Simulation summary

We ran GGA-PBEsol on Fe3Co3Mn2 [Fmmm] (remark: doubtful) and found that its formation enthalpy is -0.03 eV atom⁻¹.